DFT results

r2SCAN gives KGaBr3 (space group C2/m) (same cell size and shape as RbGaBr3) an average electronic part of the relative permittivity of 2.800 and an orientationally averaged refractive index in the long-wavelength limit of 1.673.
PBEsol gives Li3PTe4 (space group P-43m) (remark: doubtful) an average electronic part of the relative permittivity of 3.786 and an orientationally averaged refractive index in the long-wavelength limit of 1.946.
PBEsol gives BaPb3F8 (space group Pm-3m) an average electronic part of the relative permittivity of 3.137, an orientationally averaged refractive index in the long-wavelength limit of 1.771 and a Δn (ne − no) of 0.000.
PBEsol gives SrCaN12 (space group F222) an average electronic part of the relative permittivity of 3.128 and an orientationally averaged refractive index in the long-wavelength limit of 1.768.
PBEsol predicts that BaCdOPo (space group P63mc) (+1.5% isotropic strain within the (10-10) plane) (remark: doubtful) has an average electronic part of the relative permittivity of 7.793 and an orientationally averaged refractive index in the long-wavelength limit of 2.792.
PBEsol gives La2Y3LiS8 (space group P1) an average electronic part of the relative permittivity of 8.400 and an orientationally averaged refractive index in the long-wavelength limit of 2.898.
PBEsol gives Sr3Al2As4 (space group C2/c) (pressure: 1.5 GPa) (remark: doubtful) an average electronic part of the relative permittivity of 9.698 and an orientationally averaged refractive index in the long-wavelength limit of 3.114.
PBEsol gives LuIn2Ga2N5 (space group Imm2) (remark: doubtful: two programs disagree under PBEsol) an average electronic part of the relative permittivity of 7.600 and an orientationally averaged refractive index in the long-wavelength limit of 2.757.
PBEsol predicts that Cu2S3 (space group Fdd2) (remark: doubtful) has an average electronic part of the relative permittivity of 15.82 and an orientationally averaged refractive index in the long-wavelength limit of 3.978.
PBEsol predicts that Sn3Pb5O12 (space group P1) (remark: doubtful) has an average electronic part of the relative permittivity of 7.410 and an orientationally averaged refractive index in the long-wavelength limit of 2.722.
PBEsol predicts that CaMg2CdO4 (space group Cmmm) has an average electronic part of the relative permittivity of 4.107 and an orientationally averaged refractive index in the long-wavelength limit of 2.026.
PBEsol gives LiScPb2O6 (space group R3) (remark: doubtful) an average electronic part of the relative permittivity of 6.286 and an orientationally averaged refractive index in the long-wavelength limit of 2.507.